Computed values

| crystal | symmetry | theory | result |
|---|---|---|---|
| Cs2PdNp3O12 | R-3m | r²SCAN shifted to the HSE06 gap | calculated blueshift of the absorption onset from the bandgap 0.52 eV; threshold energy for direct absorption of 10 per micrometer 3.52 eV; direct-transition absorption coefficient α(589 nm) 0.00 per μm; ideal solar conversion efficiency of a 0.5 micron thick PV cell without phonon-assisted absorption 3.3 % |
| CaLaTi2O6 | Pc | r²SCAN+U shifted to the HSE06 gap | calculated blueshift of the absorption onset from the bandgap 0.38 eV; threshold energy for direct absorption of 10 per micrometer 1.39 eV; ideal solar conversion efficiency of a 0.5 micron thick PV cell without phonon-assisted absorption 19.0 % |
| Li6BiP | R-3m | r²SCAN shifted to the HSE06 gap | calculated blueshift of the absorption onset from the bandgap 1.45 eV; threshold energy for direct absorption of 10 per micrometer 2.98 eV; direct-transition absorption coefficient α(589 nm) 0.16 per μm; ideal solar conversion efficiency of a 0.5 micron thick PV cell without phonon-assisted absorption 5.6 % |
| CaAg2GeS4 | I-42m | r²SCAN shifted to the HSE06 gap | calculated blueshift of the absorption onset from the bandgap 1.57 eV; threshold energy for direct absorption of 10 per micrometer 3.40 eV; direct-transition absorption coefficient α(589 nm) 0.12 per μm; ideal solar conversion efficiency of a 0.5 micron thick PV cell without phonon-assisted absorption 4.4 % |